Calculated properties

HoNi2B2C [I4/mmm] by r²SCAN → N(EF) 0.54 per eV per atom